DFT results

| crystal | symmetry | theory | remark | result |
|---|---|---|---|---|
| Mo3MgPbO12 | #14 | r²SCAN | - | cell volume V (68 atoms) 1171 Å³; volume per atom 17.22 Å³ |
| zinc-blende BeTe | - | PET-OMat-S (machine-learned potential) | - | cell volume V 182.0 Å³; number of formula units Z 4; volume per atom 22.75 Å³ |
| BiRbK2F6 | #146 | r²SCAN | - | cell volume V (hexagonal axes) 619.5 Å³; number of formula units Z 3 |
| HfZr2Rh3 | Immm | OFR2 | - | volume of the unit cell (Z = 2) 210.9 Å³; volume per atom 17.58 Å³ |
| BiI3-type FeCl3 | - | rVV10 | not the ground state | unit cell volume (hexagonal axes, 24 atoms) 556.8 Å³ |
| In8N5Sb3 | #6 | PET-MAD-S 1.6 (machine-learned potential) | - | unit-cell volume 364.9 Å³; number of atoms in the cell 16 |
| NiCoMn2Y2Ge4 | #21 | r²SCAN | - | cell volume (Z = 2) 336.4 Å³ |
| Hf2TiRu4Al | Pmmm | LDA | - | unit cell volume (Z = 1) 118.4 Å³ |
| Pb2BiTaO6 | Pmm2 | rev-vdW-DF2 | - | volume of the conventional unit cell 169.6 Å³; number of atoms in the cell 10 |
| C16H18N2O | #2 | r²SCAN+rVV10 | - | volume of the conventional unit cell (74 atoms) 657.9 Å³ |
| TaTi2Mg | #65 | PET-MAD-S 1.6 (machine-learned potential) | doubtful: it relaxed to a cell whose proportions differ from the given one's by over 8% | cell volume (8 atoms) 149.6 Å³ |
| Mo5W | #65 | r²SCAN | - | unit cell volume 188.3 Å³; number of formula units Z 2 |
| Al2Zr5Sc | #123 | r²SCAN | - | volume of the unit cell (8 atoms) 167.8 Å³ |
| Pd3VTi4 | #123 | r²SCAN+SOC | - | unit cell volume 122.7 Å³; number of atoms in the cell 8; volume per atom 15.34 Å³ |
| ordered Sn0.5625Si0.4375 | #8 | r²SCAN | - | conventional cell volume 900.7 Å³; number of atoms in the cell 32 |
| InTi4C2P | #187 | GGA-PBEsol | - | unit cell volume 107.8 Å³; number of atoms in the cell 8; volume per atom 13.48 Å³ |
| VCdTlCl6 | #15 | r²SCAN+U+rVV10 | - | unit cell volume (36 atoms) 1002 Å³; volume per atom 27.82 Å³ |
| β-ZrSi | - | rev-vdW-DF2 | - | volume of the conventional unit cell (8 atoms) 140.5 Å³ |
| In2Eu3O5F2 | #139 | SevenNet-l3i5 (machine-learned potential) | - | cell volume V 382.0 Å³; number of atoms in the cell 24 |
| Au2Na4SbP | #38 | r²SCAN | - | cell volume V 377.3 Å³; number of formula units Z 2 |
| Pb2SSe | #141 | GGA-PBEsol | - | unit cell volume 433.2 Å³; number of formula units Z 4 |
| NaBeAlF6 | P-31c | r²SCAN | - | unit-cell volume (18 atoms) 189.0 Å³ |
| InNiRbCl6 | #149 | MACE-MPA-0 (machine-learned potential) | - | cell volume V 278.7 Å³; number of atoms in the cell 9 |
| Ta2PtTe6 | #2 | rev-vdW-DF2 | - | unit cell volume 243.6 Å³; number of formula units Z 1 |
| Ti3Si4C7 | R3m | r²SCAN+rVV10+SOC | - | unit-cell volume (hexagonal axes, 42 atoms) 480.6 Å³ |
| Pd4W | #87 | BEEF-vdW | - | unit-cell volume (10 atoms) 154.2 Å³; volume per atom 15.42 Å³ |
| ordered Ba0.25Sr0.75S | #65 | r²SCAN | - | cell volume (16 atoms) 463.8 Å³ |
| Mg2Ir2Ge | C2/c | r²SCAN | - | volume of the conventional unit cell (Z = 4) 352.4 Å³ |
| cubic perovskite SrSiO3 | - | TM | - | conventional cell volume (Z = 1) 49.36 Å³ |
| CoFe | R-3m | GGA-PBEsol | - | conventional cell volume (hexagonal axes) 65.14 Å³; number of atoms in the cell 6 |
| Fe17O24 | #6 | r²SCAN+U | - | unit-cell volume (41 atoms) 451.0 Å³ |
| C2H8BrN | #12 | r²SCAN+D4 | - | volume of the unit cell 480.5 Å³; number of atoms in the cell 48; volume per atom 10.01 Å³ |